LaTa₇W₂ in P4/nmm, no. 129 by DFT-r2SCAN -> volume of the unit cell 383.8 Å³, number of atoms in the cell 20
Ti₂V in Cmcm, no. 63 by DFT-HSE06 -> cell volume V 188.6 Å³, number of formula units Z 4, volume per atom 15.72 Å³
zinc gallium sulfide (ZnGa₂S₄) in P-42m, no. 111 by DFT-PBEsol -> unit cell volume 141.8 Å³, number of atoms in the cell 7
CuAu-ordered GaAlAs₂ in P-4m2, no. 115 by DFT-r2SCAN -> cell volume V 91.26 Å³, number of formula units Z 1
ScSi2TaO8 in I-4m2 by SevenNet-0+D3(BJ) (machine-learned potential) -> volume of the unit cell 251.6 Å³, number of atoms in the cell 24
TiAl in P-6m2 by DFT (LDA) -> unit-cell volume (2 atoms) 31.55 Å³, volume per atom 15.77 Å³
Ge3Si7 in Imm2 by PET-MAD-S 1.6 (machine-learned potential) -> cell volume (20 atoms) 417.8 Å³
Zr₄PTe₄ in C2/m, no. 12 by r2SCAN+rVV10 -> cell volume V (Z = 2) 457.2 Å³, volume per atom 25.40 Å³